Calculations on N on O's site next to interstitial F in InGaZnO4 [P2/m] (an ordered alloy) with DFT-HSE06 (remark: N_O–F_i can rearrange into a lower defect) yield an E(2-/-) - E$_{VBM}$ of 2.49 eV and an E$_{CBM}$ - E(2-/-) of 0.49 eV. With DFT-r2SCAN, we obtain for YAlCO [No. 186] a volumetric mass density of 4.46 g cm⁻³, an E$_{hull}$ (compound itself excluded from the hull) of 23 meV per atom and an energy of cohesion of 6.38 eV/atom. Calculations on Mg(NH$_{3}$)$_{2}$Br$_{2}$ [No. 62] with r²SCAN+rVV10 and r²SCAN yield an average LO phonon energy of 35 meV. With DFT-r2SCAN, we obtain for Ca2Ir2Si2C [C2/m] a DOS(E$_{F}$) of 0.50 per eV per atom.